Calculated properties

| Crystal | Space group | Functional | Result |
|---|---|---|---|
| orthorhombic MgZrZnAl | Pmmm | r2SCAN meta-GGA | elastic constant C$_{44}$ 73.2 GPa; elastic constant C$_{55}$ 77.4 GPa; elastic constant C$_{66}$ 87.2 GPa |
| cubic DyZn | Pm$\bar{3}$m | r2SCAN meta-GGA | elastic constant C$_{11}$ 95.0 GPa; elastic constant C$_{12}$ 50.7 GPa; elastic constant C$_{44}$ 45.6 GPa |
| monoclinic BaSc$_{2}$Ge$_{3}$O$_{10}$ | P2$_{1}$/m | r2SCAN meta-GGA | elastic constant C$_{11}$ 196 GPa; elastic constant C$_{12}$ 75.0 GPa; elastic constant C$_{13}$ 72.8 GPa; elastic constant C$_{22}$ 131 GPa; elastic constant C$_{23}$ 50.8 GPa; elastic constant C$_{33}$ 171 GPa |
| triclinic Sc$_{2}$V$_{3}$O$_{8}$ | P$\bar{1}$ | r2SCAN+U | elastic constant C$_{44}$ 52.0 GPa; elastic constant C$_{55}$ 77.4 GPa; elastic constant C$_{66}$ 74.4 GPa; elastic constant C$_{14}$ 1.4 GPa; elastic constant C$_{15}$ -4.1 GPa; elastic constant C$_{16}$ 6.6 GPa |